HISS predicts that Cu2InAlSe3S (space group P1) has a cell volume V of 177.9 Å³ and a number of formula units Z of 1.
r²SCAN+rVV10 predicts that NiTa2Cl12 (space group P-1) has a volume of the conventional unit cell of 350.3 Å³ and a number of atoms in the cell of 15.